Computed values

1. Ag2S3SeY2 (Cm): DFT (r2SCAN) Kurtz–Perry effective second-harmonic generation coefficient dKP 5.94 pm/V, maximum second-order NLO coefficient d for co-polarized fundamental and SH waves 11.8 pm/V, Miller coefficient 0.025 pm/V
2. Ni4IrSn (C2/m): DFT (r2SCAN) Ni 3d PDOS per atom integrated over occupied states 8.9, barycentre of the filled part of the Ni 3d band referenced to the Fermi energy -1.90 eV, Ir 5d PDOS per atom integrated over occupied states 8.1, barycentre of the filled part of the Ir 5d band referenced to the Fermi energy -3.35 eV, Sn 5s PDOS per atom integrated over occupied states 1.4, barycentre of the filled part of the Sn 5s band referenced to the Fermi energy -9.17 eV
3. Tl2InGaBr6 (R-3): hybrid DFT (HSE06) calculated direct gap Eg^dir 2.45 eV, calculated SOC-corrected band gap 2.02 eV, calculated minimum direct band gap with spin-orbit coupling 2.43 eV
4. CoPd2Si (Pnma), double counting: fixed, bands: r2scan, kelvin: 600: r²SCAN+DMFT at 600 K with a fixed double counting magnetic-ion PDOS normalized to the total DOS at the poorer DMFT gap edge (0 when the gap is absent or determined by a wide band) 0.00 %
5. cubic TiW (100) [bcc (100)] on top of tetragonal PtS (101): r²SCAN+rVV10 (remark: this method failed a lab check: work of separation) work of separation W_sep 4.28 J/m²
6. Ag2GaY3 (P-3m1): DFT (r2SCAN) interband imaginary permittivity ε″ at 3 eV 11, interband imaginary permittivity ε″ at 5 eV 5.2
7. Gd3La13O24 (C2): DFT (r2SCAN) Pugh's ratio B/G 2.74, compressional wave velocity 5.42 km/s, shear sound velocity 2.69 km/s, average elastic wave velocity vm 3.02 km/s, ΘD 344 K, minimum lattice thermal conductivity 0.88 W m-1 K-1
8. Al2Sc4Y (R-3m): DFT (r2SCAN) yttrium 4d density of states at the Fermi energy per eV per yttrium atom 0.79, scandium 3d density of states at the Fermi energy per eV per scandium atom 1.00, aluminum 3p density of states at the Fermi energy per eV per aluminum atom 0.25
9. AlGa8 (P-1): DFT (r2SCAN) plasma frequency ωp 8.88 eV, Fermi velocity vF (rms) 12.8 ×10⁵ m/s, figure of merit ρ0λ 8.54 ×10⁻¹⁶ Ω m², min. plasma freq. 8.16 eV, max. plasma freq. 9.46 eV, ρ × λ (best axis) 7.82 ×10⁻¹⁶ Ω m²
10. Fe14CoGe (Cmmm): DFT (r2SCAN) Fe 3d PDOS per atom integrated over occupied states 6.8, barycentre of the filled part of the Fe 3d band referenced to the Fermi energy -2.47 eV, Co 3d PDOS per atom integrated over occupied states 7.7, barycentre of the filled part of the Co 3d band referenced to the Fermi energy -2.86 eV, Ge 4s PDOS per atom integrated over occupied states 1.5, barycentre of the filled part of the Ge 4s band referenced to the Fermi energy -10.05 eV
11. LiNaPbSe2 (C2/m): r²SCAN+rVV10 E_form -1.01 eV/atom
12. AgSSeY (P2_1), at 2 GPa: hybrid DFT (HSE06) atomic volume 22.5 Å³/atom
13. Ba3Fe2S9Sr (P3m1): hybrid DFT (HSE06) (remark: not the ground state) calculated energy gap 0.00 eV
14. Cl2Fr2N2O6Pb (I4_1/amd): DFT (r2SCAN) Cl 3p PDOS per atom integrated over occupied states 5.6, centre of gravity of the occupied Cl 3p states with respect to the top of the valence band -1.85 eV, O 2p PDOS per atom integrated over occupied states 4.5, centre of gravity of the occupied O 2p states with respect to the top of the valence band -3.71 eV
15. MgScTi (P3m1): hybrid DFT (HSE06) elastic constant C13 14.02 GPa, elastic constant C33 159.2 GPa, elastic constant C44 35.84 GPa, ν_VRH 0.229, polycrystalline longitudinal sound velocity 6.260 km/s, transverse elastic wave velocity in the polycrystal 3.713 km/s
16. MgB2C2 (Cmce): DFT (r2SCAN) energy above hull (E_hull) 0.0 meV per atom, cohesive energy 6.09 eV/atom, crystal density 2.44 g cm⁻³
17. CrCuF7Na2 (110) surface (Pnma), terminated by a half layer of F over F, F, 2 F, 2 F, Na4Cu2Cr2, 2 F, 2 F, F, F, 2 F and F: r²SCAN+U tensile surface stress τ averaged over in-plane directions 1.3 N/m
18. K2N4NiO12 (Cc): r²SCAN+U shifted to the HSE06 gap refractive index at 589 nm in a direction 30° from the a axis 1.58, index of refraction at 589 nm for light polarized 22° from the c-axis 1.63, index of refraction along b at a wavelength of 589 nm 1.63
19. TlCuPO4 (C2/c): DFT (r2SCAN) calculated energy gap 1.66 eV
20. CaTlO6Br (P312): DFT (r2SCAN) (remark: doubtful) mh* (harmonic average over directions) 4.043 m0
21. AlLa3Ru (P-1): DFT (r2SCAN) distance between the nearest lanthanum and ruthenium atoms 2.53 Å, closest Al–Al contact distance 2.66 Å
22. C22H12MnO8 (P-1): r²SCAN+rVV10 isochoric specific heat capacity (298 K) 0.919 J/g·K
23. Cu2In (I4/mmm): DFT-PBEsol (remark: doubtful) relative total energy (Fd-3m phase taken as zero) 63.95 meV per atom
24. RhTa (P4/mmm): DFT-PBEsol elastic constant C13 193.3 GPa, elastic constant C33 433.0 GPa, elastic constant C44 124.1 GPa, ν_VRH 0.336, polycrystalline longitudinal sound velocity 5.045 km/s, transverse elastic wave velocity in the polycrystal 2.510 km/s
25. B2Br8CsK (P-3): r²SCAN+rVV10 centre of gravity of the occupied Br 4p states with respect to the top of the valence band -1.42 eV
26. KNaO4Os (I-4): hybrid DFT (HSE06) E_form -1.29 eV/atom
27. La3YO6 (R-3), La and Y on each other's sites, charge: 0: DFT (r2SCAN) formation energy of a close antisite pair 0.36 eV
28. C2PV4 (Cmcm): DFT (r2SCAN) CIELAB lightness 78, a* (CIELAB colour) 2, b* value 3, CIELAB chroma C* 3
29. CrInO2 (11-20) surface (R-3m), 4.5 Å thick layer: DFT (LDA) (remark: doubtful: it includes the strain energy of another functional's geometry) E_surf 1.76 J/m²
30. H3Ho (P-3c1): hybrid DFT (HSE06) Seebeck coefficient S (undoped, DOS scattering, 300 K) 100 μV/K, Seebeck coefficient S (undoped, DOS scattering, 600 K) 69 μV/K, Seebeck coefficient S (undoped, DOS scattering, 900 K) 56 μV/K
31. Sc4Ag2AuAl (R-3m): hybrid DFT (HSE06) elastic constant C33 178.0 GPa, elastic constant C44 37.48 GPa, ν_VRH 0.304, polycrystalline longitudinal sound velocity 4.741 km/s, transverse elastic wave velocity in the polycrystal 2.515 km/s, θD from elastic constants 308.8 K
32. Ga3PtY3 (C2/m): DFT (r2SCAN) worst-axis ρ0λ 49.2 ×10⁻¹⁶ Ω m²